DFT results

Crystal & Symmetry & Theory & Result \\
\hline
Sr2CaPBi & #123 & M06-SX & volume of the unit cell 180.7 Å³; number of atoms in the cell 5 \\
BiRuAl2O6 & R3 & SevenNet-l3i5 (machine-learned potential) & volume of the unit cell (hexagonal axes, Z = 3) 320.3 Å³; volume per atom 10.68 Å³ \\
PtNi2CuCo4 & #99 & MACE-MPA-0 (machine-learned potential) & volume of the unit cell (Z = 1) 94.61 Å³ \\
MnCo2 & P-3m1 & MEAM (force field) & volume of the unit cell (3 atoms) 34.05 Å³; volume per atom 11.35 Å³ \\